{"formula": "NaSrAlH6", "sg": "No. 216", "xc": "r2SCAN", "energy above the convex hull [meV per atom]": 10, "cohesion energy [eV per atom]": 2.66, "density ρ [g/cm³]": 2.36}
{"formula": "K2Na(NH2)3", "sg": "No. 84", "xc": "HSE06", "theoretical E_g^dir [eV]": 3.60, "theoretical E_g (with SOC) [eV]": 3.52}
{"formula": "CoPd3Te8", "sg": "No. 12", "xc": "r2SCAN+rVV10", "reflectance at a wavelength of 450 nm [%]": 64, "reflectance at a wavelength of 550 nm [%]": 67, "reflectance at a wavelength of 633 nm [%]": 69, "reflectance at a wavelength of 650 nm [%]": 69}
{"formula": "Sn3GeO8", "sg": "No. 71", "xc": "r2SCAN", "average second-order on-site IFC of Sn atoms [N/m]": 442, "average second-order on-site IFC of Ge atoms [N/m]": 343, "average second-order on-site IFC of O atoms [N/m]": 252}